Simulation summary

| Formula | Symmetry | Method | Remark | Result |
|---|---|---|---|---|
| DyPtP | P-6m2 | r2SCAN | - | conventional cell volume (3 atoms) 56.61 Å³ |
| La4FeSb2Se10 | Pbcm | PBE+D3 | D3 may have made this false | unit-cell volume (Z = 4) 1678 Å³; volume per atom 24.67 Å³ |
| CaSbAs2 | P-1 | r²SCAN+rVV10 | - | conventional cell volume (Z = 2) 201.4 Å³ |
| CsRb2BiF6 | R3 | r2SCAN | - | cell volume V (hexagonal axes) 700.0 Å³; number of formula units Z 3; volume per atom 23.33 Å³ |
| IrNiCuAl3 | P4mm | AM05 | - | unit cell volume (6 atoms) 75.83 Å³ |
| gallium (Ga) | Cmcm | rev-vdW-DF2 | - | unit cell volume 77.40 Å³; number of atoms in the cell 4; volume per atom 19.35 Å³ |
| Cs2Sr2STe2 | C2/m | BEEF-vdW | - | unit cell volume (Z = 2) 685.4 Å³; volume per atom 48.95 Å³ |
| TiNbMo2 | Pm | PET-OMat-S (machine-learned potential) | - | unit cell volume 65.93 Å³; number of formula units Z 1 |